{"formula": "Ag₄Ti₂S₂Te₃Se", "sg": "P1", "xc": "HISS", "volume of the unit cell (12 atoms) [Å³]": 328.7}
{"formula": "CsSrFe₂Br₈", "sg": "P1̄", "xc": "r2SCAN+U+rVV10", "volume of the unit cell [Å³]": 876.7, "number of formula units Z": 2}
{"formula": "Lu₂OsIn", "sg": "P4/mmm", "xc": "r2SCAN+rVV10", "volume of the unit cell (4 atoms) [Å³]": 84.80}
{"formula": "Mg2Ga2Al", "sg": "I4/mmm", "xc": "r2SCAN", "volume of the unit cell [Å³]": 184.9, "number of atoms in the cell": 10, "volume per atom [Å³]": 18.49}
{"formula": "Ca₃Ag₂Zn", "sg": "Cmmm", "xc": "LDA", "volume of the unit cell [Å³]": 271.9, "number of formula units Z": 2, "volume per atom [Å³]": 22.66}
{"formula": "L10 NiCu", "sg": "P4/mmm", "xc": "PBEsol", "volume of the unit cell (2 atoms) [Å³]": 21.59, "volume per atom [Å³]": 10.79}
{"formula": "ScInSe₃", "sg": "P3m1", "xc": "rev-vdW-DF2", "volume of the unit cell (Z = 1) [Å³]": 133.8}
{"formula": "Bi₃Sb₅", "sg": "R3m", "xc": "MACE-MPA-0+D3(BJ) (machine-learned potential)", "volume of the unit cell (hexagonal axes, Z = 3) [Å³]": 764.2}
{"formula": "TiV2Mo", "sg": "Fm-3m", "xc": "OFR2", "volume of the unit cell [Å³]": 230.7, "number of atoms in the cell": 16}
{"formula": "MgZnGa", "sg": "P-6m2", "xc": "PET-OMat-S (machine-learned potential)", "volume of the unit cell (Z = 1) [Å³]": 54.34, "volume per atom [Å³]": 18.11}
{"formula": "Sb₂O₂(SeO₃)", "sg": "Aem2", "xc": "r2SCAN+rVV10", "volume of the unit cell [Å³]": 949.1, "number of atoms in the cell": 64}
{"formula": "Sc3Pd2Ni", "sg": "P4/mmm", "xc": "r2SCAN+rVV10", "volume of the unit cell (6 atoms) [Å³]": 101.5}